Na$_{1.5}$Li$_{1.5}$InF$_6$ garnet | r²SCAN | C11: 75.7 GPa | C12: 28.1 GPa | C44: 19.0 GPa
intermetallic V$_{12}$IrSn$_3$ in Pmmm | r²SCAN | C44: 49.9 GPa | C55: 66.2 GPa | C66: 61.5 GPa
intermetallic Pr$_3$Zn$_{11}$ in Immm | r²SCAN | C44: 47.5 GPa | C55: 24.9 GPa | C66: 43.4 GPa
Y2ZnCrO6 in P-1 | r²SCAN+U | C44: 57.2 GPa | C55: 73.4 GPa | C66: 71.7 GPa | C14: -22.4 GPa | C15: -10.2 GPa | C16: 24.2 GPa
InS (indium sulfide) in Immm | r²SCAN+rVV10 | C11: 67.7 GPa | C12: 19.5 GPa | C13: 14.7 GPa | C22: 108 GPa | C23: 31.8 GPa | C33: 85.9 GPa
CdC2O4·3H2O in P-1 | r²SCAN+rVV10 | C45: -2.1 GPa | C46: 1.4 GPa | C56: -7.1 GPa
CrIrF$_6$ (chromium iridium fluoride) in R$\bar{3}$ | r²SCAN+U | C15: -11.1 GPa
La$_2$Rh$_2$Ge (lanthanum rhodium germanide) in C2/c | r²SCAN | C44: 21.9 GPa | C55: 28.2 GPa | C66: 34.1 GPa | C15: -6.3 GPa | C25: 12.4 GPa | C35: -3.1 GPa
C$_{15}$H$_{12}$BrFN$_2$O$_4$ in P1 | r²SCAN+rVV10 | C11: 18.2 GPa | C12: 9.2 GPa | C13: 6.6 GPa | C22: 23.3 GPa | C23: 6.4 GPa | C33: 32.6 GPa
intermetallic Sc$_8$CuAg$_2$ in C2/m | r²SCAN | C44: 45.0 GPa | C55: 23.9 GPa | C66: 40.9 GPa | C15: -4.3 GPa | C25: 1.3 GPa | C35: -0.8 GPa
intermetallic Nb$_7$Mo$_5$ in Cmmm | r²SCAN | C11: 346 GPa | C12: 141 GPa | C13: 144 GPa | C22: 350 GPa | C23: 140 GPa | C33: 367 GPa
YAlTe$_3$ (yttrium aluminum telluride) in Ama2 | r²SCAN+rVV10 (remark: elastically unstable) | C44: -5.3 GPa | C55: 18.3 GPa | C66: 10.5 GPa